First-principles data

Calculations on VCoGa [P63/mmc] with r2SCAN meta-GGA yield a plasma frequency of 3.44 eV, a rms Fermi velocity of 2.97 ×10⁵ m/s, a resistivity times mean free path of 13.0 ×10⁻¹⁶ Ω m², a lowest plasma frequency of 3.38 eV, a highest plasma frequency of 3.55 eV and a resistivity times mean free path along best axis of 12.4 ×10⁻¹⁶ Ω m².
With r2SCAN meta-GGA, we obtain for LaNi2SbP [#129] a plasma frequency of 3.38 eV, a rms Fermi velocity of 4.58 ×10⁵ m/s, a resistivity times mean free path of 20.6 ×10⁻¹⁶ Ω m², a lowest plasma frequency of 2.25 eV, a highest plasma frequency of 3.83 eV and a resistivity times mean free path along best axis of 16.0 ×10⁻¹⁶ Ω m².
With r2SCAN meta-GGA, we obtain for the (110) surface of chalcopyrite GaAlAs2 [I-42d] (ending in GaAlAs2 over GaAlAs2) a surface energy of 0.78 J/m2.
With r2SCAN meta-GGA, we obtain for YPd5Ge [#123] an absorption of a small sphere in water (400 to 700 nm) of 14 μm²/μm³ and an absorption of a small sphere in water (700 to 1350 nm) of 3.5 μm²/μm³.
Calculations on C vacancy in 8H-SiC [P63mc] (site 2b at 1/3 2/3 0.22) with HSE06 hybrid DFT yield an emission width at 300 K (hole capture at charge +1) of 0.52 eV.
Calculations on La2AgZn3 [#69] with r2SCAN meta-GGA yield an absorption of a small sphere in water (400 to 700 nm) of 29 μm²/μm³ and an absorption of a small sphere in water (700 to 1350 nm) of 4.5 μm²/μm³.
With rVV10, we obtain for Sn2BiNbO6 [#146] a bulk modulus of 41 GPa.
With r2SCAN meta-GGA, we obtain for the (001) surface plane of LuThSi2 [#15] (remark: on (001), next to Lu, Si and Th) an energy of N2's fragments side by side in r2SCAN of -3.18 eV.
Calculations on AgZn3V4O12 [#148] (gap: own, wavelength: 365, period: 100, width: 30, height: 150) with Meep, on r²SCAN+U yield a wire-grid extinction ratio at 365 nm of 15.7 dB and a wire-grid transmittance at 365 nm of 70 %.
Calculations on La2PbSe [#141] with r²SCAN+rVV10 yield a colour CIELAB (L*) of 66, a colour CIELAB (a*) of -2, a colour CIELAB (b*) of 2 and a colour CIELAB (C*) of 2.
With r2SCAN meta-GGA, we obtain for CeRu2Ge2 [#139] an absorption of a small sphere in water (400 to 700 nm) of 16 μm²/μm³ and an absorption of a small sphere in water (700 to 1350 nm) of 6.1 μm²/μm³.
Calculations on CeHg3Se2F6 [C2/m] with r²SCAN+rVV10 yield a formation energy of -2.23 eV/atom.
With r²SCAN+rVV10 with HSE06 band edges, we obtain for aluminum on the tellurium site in BaAl2Te4 [#125] (remark: further charges may be stable) a zero phonon line (hole capture at charge 0) of 1.32 eV, a relaxation energy (hole capture at charge 0) of 0.58 eV, a mean phonon energy (hole capture at charge 0) of 19 meV, a lower bound on the Huang Rhys factor (hole capture at charge 0) of 30.8, a classical barrier to nonradiative capture (hole capture at charge 0) of 0.24 eV and an emission peak if radiative (hole capture at charge 0) of 0.74 eV.
With r²SCAN+rVV10 with HSE06 band edges, we obtain for Ag vacancy in AgIn3P2Te2 [P-4m2] (in the growth that favours it most) a formation energy with Fermi level at valence band top (charge 0) of 0.42 eV and a formation energy with Fermi level at valence band top (charge -1) of 0.47 eV.
With r2SCAN meta-GGA, we obtain for PdTiTeO6 [#163] a Curie Weiss temperature of -133 K.
With r2SCAN meta-GGA, we obtain for Y3OsO7 [#20] a mean Bader basin volume (Y) of 12.3 Å³, a mean Bader basin volume (Os) of 11.1 Å³ and a mean Bader basin volume (O) of 13.5 Å³.
With r²SCAN+U, we obtain for Mn4Nb2O9 [#165] (calculated at 300 K) a lattice thermal conductivity of 4.1 W/(m K), an isotopically pure lattice thermal conductivity of 4.1 W/(m K), a lattice thermal conductivity in 100 nm grains of 3.1 W/(m K), a lattice thermal diffusivity of 1.5 mm²/s, an isochoric heat capacity of 2.81 MJ/(m³ K) and a heat capacity weighted anharmonic linewidth percent of frequency of 3.4.
Calculations on BaCaMnF7 [#14] with r²SCAN+U yield an electron density of states mass of 19 m_e, an effective density of conduction states at 300 K of 2e+21 per cm³, a distance to the next conduction band of its spin of 0.00 eV, a hole mass of 31 m_e, a hole density of states mass of 18 m_e and an effective density of valence states at 300 K of 1.9e+21 per cm³.
With r2SCAN meta-GGA, we obtain for CaTa2O6 [#136] (calculated at 300 K) a median speed (heat carriers) of 2.9 km/s.
Calculations on Sr2Ca3Rh2 [#12] with r2SCAN meta-GGA yield an absorption of a small sphere in water (400 to 700 nm) of 24 μm²/μm³ and an absorption of a small sphere in water (700 to 1350 nm) of 7.6 μm²/μm³.
With DFT (PBEsol), we obtain for YbNi2Si2 [#139] (biaxially strained by +1.5% in the (100) plane) a theoretical band gap of 0.00 eV.
Calculations on the (170) surface of MgCuAl2 [Cmcm] with r2SCAN meta-GGA yield a surface energy of 1.14 J/m2.
Calculations on hydrogen in an interstitial position in Rb2PdF6 [#225] with r²SCAN with HSE06 band edges yield a transition level above valence band (+1/0) of 2.37 eV, a transition level below conduction band (+1/0) of 2.24 eV, a transition level above valence band (0/-1) of 3.70 eV and a transition level below conduction band (0/-1) of 0.91 eV.
With r²SCAN+U, we obtain for NaIn2UBr6 [#146] a magnetisation of 0.096 T.